DFT results

| Compound | Space group | Theory | Result |
|---|---|---|---|
| Ga | Cmcm, #63 | PET-MAD-S 1.6 (machine-learned potential) | cell volume V 72.96 Å³; number of atoms in the cell 4 |
| ordered In0.2Al0.8P0.6Sb0.4 | R3m, #160 | PET-OMAD-S (machine-learned potential) | volume of the unit cell (hexagonal axes) 739.3 Å³; number of atoms in the cell 30 |
| lanthanum nickel rhodium germanide (La2NiRh4Ge3) | P-4m2, #115 | r2SCAN meta-GGA | unit cell volume (10 atoms) 181.8 Å³; volume per atom 18.18 Å³ |
| CaY2SnN | P4/mmm | DFT-LDA | unit-cell volume 104.5 Å³; number of atoms in the cell 5 |
| intermetallic HfNb | P21/m, #11 | r2SCAN meta-GGA | volume of the unit cell 80.19 Å³; number of formula units Z 2 |
| intermetallic Fe2CoPd | C2/m, #12 | EAM (force field) | cell volume V 100.2 Å³; number of atoms in the cell 8 |
| KIOF4 | Pm, #6 | r2SCAN meta-GGA | volume of the unit cell 136.0 Å³; number of formula units Z 1; volume per atom 19.43 Å³ |
| In5P2Bi2Sb | C2, #5 | r2SCAN meta-GGA | conventional cell volume (Z = 2) 642.5 Å³ |